DFT results

[r2SCAN+rVV10] ZrN(100) (Fm-3m) with a CrSb(10-11) (P63/mmc) overlayer: interface separation energy = 1.97 J/m^2, smallest cross-interface atomic separation = 2.00 Å, work function of CrSb minus that of ZrN = 1.48 eV
[r2SCAN+rVV10] Ga2O3(100) (C2/m) with a BaNb7O9(001) (P4/mmm) overlayer (remark: this method failed a lab check: work of separation): interface separation energy = 1.54 J/m^2